* YRbP<sub>2</sub>O<sub>7</sub> [P2<sub>1</sub>/c]: r2SCAN meta-GGA energy above the convex hull 0.0 meV/atom, energy of cohesion 5.78 eV/atom, density 3.25 g cm⁻³